Simulation summary

Within r²SCAN, Al1 Ga3 (No. 221) is found to have a cell volume (4 atoms) of 68.33 Å³. Within r²SCAN, Fe1 Na1 Se2 (No. 26) is found to have a cell volume of 214.2 Å³ and a number of atoms in the cell of 8. Ag1 Hg2 Te4 Tl1 (No. 121) was studied in r2SCAN+rVV10, where its cell volume equals 554.2 Å³ and its number of formula units Z equals 2. Within MACE-MPA-0 (machine-learned potential), Ce1 Ga2 Ni2 (No. 139) is found to have a cell volume of 172.8 Å³ and a number of atoms in the cell of 10. Within PBE, Hf1 Se4 Zr1 (No. 123) is found to have a cell volume of 142.2 Å³, a number of formula units Z of 1 and a volume per atom of 23.69 Å³. strontium zinc oxide (No. 63) was studied in r²SCAN, where its cell volume equals 220.4 Å³, its number of formula units Z equals 4 and its volume per atom equals 13.77 Å³. Within PET-OMAD-S (machine-learned potential), Cd1 Te2 Zn1 (No. 156) is found to have a cell volume of 124.3 Å³, a number of formula units Z of 1 and a volume per atom of 31.07 Å³. Within SevenNet-l3i5+D3(BJ) (machine-learned potential), As2Se3 (C2/m) is found to have a cell volume (20 atoms) of 461.2 Å³. Within PBE, Al1 In1 O7 Zn4 (No. 194) is found to have a cell volume of 310.8 Å³ and a number of formula units Z of 2. Ga1 Hf1 Ir1 Os1 (No. 216) was studied in r2SCAN+rVV10, where its cell volume equals 245.0 Å³ and its number of formula units Z equals 4. Within SevenNet-l3i5 (machine-learned potential), Cd2 O1 Se1 (No. 166) is found to have a cell volume (hexagonal axes, 12 atoms) of 220.1 Å³. B2 C1 La1 Rh2 (No. 139) was studied in PET-OMat-S (machine-learned potential), where its cell volume equals 156.6 Å³ and its number of formula units Z equals 2.